r²SCAN with HSE06's shift run on a-B0.58Al0.2Ti0.12Si0.1O1.61 (remark: a learned potential made the glass) finished: theoretical Tauc gap = 4.470 eV, refractive index at 633 nm = 1.597
r²SCAN with HSE06's shift run on a-Ta0.51Nb0.49O2.5 (remark: a learned potential made the glass) finished: theoretical Tauc gap = 4.303 eV, refractive index at 633 nm = 2.141